Q: What does r2SCAN+D3(BJ) give for LuLa3O6 [P3m1, trigonal]?
A: The static dielectric constant is 23.

Task: estimate the r2SCAN and r2SCAN+rVV10 result for KLaGeS4 [P21].
Answer: static dielectric constant 10

Q: What does r2SCAN and r2SCAN+rVV10 give for SrBi2O7B2 [P6_3/m, hexagonal]?
A: The static dielectric constant is 24.

Q: What does DFT (r2SCAN) give for CdBaOPo [P6_3mc, hexagonal] (remark: doubtful: two programs disagree under PBEsol)?
A: The static dielectric constant is 13.

Measurements on SrAl0.5Ta0.5O3 (alloy, cubic perovskite, Fm-3m) find a static permittivity of 11.8 (90 K, at 10 kHz).
Task: estimate the r2SCAN0 result for strontium aluminum tantalate [P4/mmm, tetragonal].
Answer: static dielectric constant 34

Q: What does DFT (r2SCAN) give for Na6O(SO4)2 [Fm-3m]?
A: The static dielectric constant is 5.

As measured, Sr(Zn0.5W0.5)O3 (alloy, P21/c) has a static permittivity of 27.5 (ceramic, at 7.0 GHz).
Q: What does DFT (r2SCAN) give for Sr2ZnWO6 [P21/c]?
A: The static dielectric constant is 28.

Task: estimate the DFT (r2SCAN) result for TiAsO4F [C2/c, monoclinic].
Answer: static dielectric constant 19

Q: What does DFT (PBEsol) give for Ca8N4Se [F-43m] (remark: doubtful)?
A: The static dielectric constant is 18.